Computed values

Rb2UO2Cl4 (C2/m) | r2SCAN+rVV10 | unit-cell volume (Z = 2): 463.1 Å³